compound, space group, method, result, experiment
tetragonal Al2Zr3, P4_2/mnm, r2SCAN meta-GGA, shear modulus 68.7 GPa; Young's modulus 171 GPa; Poisson ratio 0.24; density 5.32 g/cm³; hydrostatic bulk modulus 111 GPa; universal anisotropy index 0.28, density = 5.34 g/cm³ (X-ray density)
Re2C, P63/mmc, r2SCAN meta-GGA, shear modulus 282 GPa; Young's modulus 693 GPa, -
monoclinic NiTiScSi2, C2/m, r2SCAN meta-GGA, shear modulus 84.9 GPa; Young's modulus 213 GPa; Poisson ratio 0.26; density 4.63 g/cm³; hydrostatic bulk modulus 145 GPa; universal anisotropy index 0.11, -
tetragonal PtRhW2, P4/mmm, r2SCAN meta-GGA, shear modulus 170 GPa; Young's modulus 432 GPa; Poisson ratio 0.27; density 18.5 g/cm³; hydrostatic bulk modulus 320 GPa; universal anisotropy index 1.3, -
orthorhombic WPr2N4, Fddd, r2SCAN meta-GGA, shear modulus 41 GPa; Young's modulus 112 GPa, -
monoclinic metaboric acid, C2, r2SCAN meta-GGA, shear modulus 67 GPa; Young's modulus 154 GPa, -
rhombohedral TiAl6Ni6SrO18, R-3, r2SCAN+U, shear modulus 118 GPa; Young's modulus 294 GPa, -
orthorhombic PtPdFe6, Cmmm, r2SCAN meta-GGA, shear modulus 50.4 GPa; Young's modulus 139 GPa; Poisson ratio 0.37; density 10.2 g/cm³; hydrostatic bulk modulus 183 GPa; universal anisotropy index 6.5, -
La2Au6Si3, P-62m, r2SCAN meta-GGA, shear modulus 29.7 GPa; Young's modulus 81.5 GPa; Poisson ratio 0.37; density 11.3 g/cm³; hydrostatic bulk modulus 104 GPa; universal anisotropy index 0.68, -
Ba2SnGeN, P21/m, r2SCAN+rVV10, shear modulus 24.7 GPa; Young's modulus 62.2 GPa; Poisson ratio 0.26; density 5.54 g/cm³; hydrostatic bulk modulus 42.9 GPa; universal anisotropy index 0.37, -
Pr3Ta2N6, I4/mmm, r2SCAN meta-GGA, shear modulus 92 GPa; Young's modulus 236 GPa, -
monoclinic Al11RhLa, C2/m, r2SCAN meta-GGA, shear modulus 48.1 GPa; Young's modulus 123 GPa; Poisson ratio 0.28; density 4.01 g/cm³; hydrostatic bulk modulus 92.6 GPa; universal anisotropy index 0.54, -
trigonal Zn2MgLaGe2, P-3m1, r2SCAN meta-GGA, shear modulus 28.8 GPa; Young's modulus 76.4 GPa; Poisson ratio 0.33; density 6.12 g/cm³; hydrostatic bulk modulus 73.2 GPa; universal anisotropy index 3.1, -
telluronevskite (Bi3TeSe2), P-3m1, r2SCAN+rVV10, shear modulus 19.1 GPa; Young's modulus 48.3 GPa; Poisson ratio 0.26; density 7.97 g/cm³; hydrostatic bulk modulus 30.7 GPa; universal anisotropy index 2.1, -
tetragonal Pd3Co4, I4/mmm, r2SCAN meta-GGA, shear modulus 83.0 GPa; Young's modulus 218 GPa; Poisson ratio 0.31; density 10.4 g/cm³; hydrostatic bulk modulus 192 GPa; universal anisotropy index 0.98, -
rhombohedral lithium hexachloroiridate(IV), R-3, r2SCAN+rVV10, shear modulus 11.6 GPa; Young's modulus 29.1 GPa; Poisson ratio 0.26; density 3.77 g/cm³; hydrostatic bulk modulus 18.8 GPa; universal anisotropy index 1.3, -